First-principles data

formula  symmetry  theory  result
MnEuSbF  P4/nmm, No. 129  r2SCAN  unit cell volume 171.0 Å³; number of atoms in the cell 8; volume per atom 21.38 Å³
InNaO  Cmcm, No. 63  r2SCAN  unit cell volume (12 atoms) 204.7 Å³
Al7Rh2Cu2  C2/m, No. 12  PBEsol  unit cell volume (Z = 2) 309.6 Å³; volume per atom 14.07 Å³
TaFe3Se5  P2_1/m, No. 11  r²SCAN+rVV10  unit cell volume (Z = 2) 383.0 Å³
Ti2HfBa3O9  P-3m1, No. 164  vdW-DF-cx  unit cell volume 199.3 Å³; number of atoms in the cell 15; volume per atom 13.28 Å³
MAX-phase V2CGa  -  SOGGA11  unit cell volume (8 atoms) 100.1 Å³
kiddcreekite (WSnCu6S8)  -  r2SCAN  unit cell volume 1262 Å³; number of atoms in the cell 64
BiSrCsBr6  P312, No. 149  r2SCAN  unit cell volume (Z = 1) 406.9 Å³
AlGa4Ba4Si3  I-42m, No. 121  PBEsol  unit cell volume 636.5 Å³; number of atoms in the cell 24
CuAu-ordered GaAlN2  -  PBE  unit cell volume 44.87 Å³; number of formula units Z 1
Pb4Au3CuEu2  C222, No. 21  PBEsol  unit cell volume 511.2 Å³; number of formula units Z 2
AgKBr3  Pnma, No. 62  HSEsol  unit cell volume (20 atoms) 597.6 Å³; volume per atom 29.88 Å³
HfGe  Immm  r2SCAN  unit cell volume (8 atoms) 167.8 Å³; volume per atom 20.97 Å³
Re3Te2S2Cl  P-1, No. 2  PBE  unit cell volume 428.0 Å³; number of atoms in the cell 16
ordered K0.5Li0.5TaO3  R3, No. 146  MACE-MPA-0+D3(BJ) (machine-learned potential)  unit cell volume (hexagonal axes) 372.2 Å³; number of atoms in the cell 30; volume per atom 12.41 Å³
La8V7MoO32  P1  HSE06  unit cell volume 672.0 Å³; number of formula units Z 1
AgHfSi  P-6m2, No. 187  r2SCAN  unit cell volume 51.09 Å³; number of atoms in the cell 3
SnAu2Cs2S4  Fddd, No. 70  r²SCAN+rVV10  unit cell volume 2128 Å³; number of atoms in the cell 72
ZrAgCsS3  P2_1/m, No. 11  r²SCAN+rVV10  unit cell volume (12 atoms) 307.7 Å³
PtGd3Sr6Ba3NaTe12  P1, No. 1  r2SCAN  unit cell volume (52 atoms) 1920 Å³
C6H10Cl4N4Pt  P-1, No. 2  HSE06+D3  unit cell volume (25 atoms) 319.5 Å³
CoNi2Al3  P-3m1  vdW-DF3-opt1  unit cell volume (6 atoms) 70.19 Å³
antiperovskite lithium oxide chloride  -  PET-OMAD-S (machine-learned potential)  unit cell volume (5 atoms) 56.47 Å³; volume per atom 11.29 Å³
ordered Hf0.5Zr0.5OS  P4mm, No. 99  r²SCAN+rVV10  unit cell volume 81.18 Å³; number of atoms in the cell 6